Simulation summary

Within AFQMC on the volume (with the RPA's size correction), CaNaP [F-43m, cubic] is found to have a bulk modulus from auxiliary-field quantum Monte Carlo of 41.6 GPa, an AFQMC equilibrium volume of 25.73 Å³ per atom and a relative change in cell volume on going from DFT to auxiliary-field QMC of 0.9 %.